Simulation summary

compound	symmetry	theory	remark	net moment per formula unit [μB]
GdCu2Si2	I4/mmm	r²SCAN+rVV10	-	0.00
CuFe₄NiPd₂	P4/mmm	r2SCAN	another spin order may be lower	13.16
Sr8PdN4	R-3m	r²SCAN+rVV10	-	0.00
Ac₂CoGaO₆	Fm3̄m	r²SCAN+U	-	0.00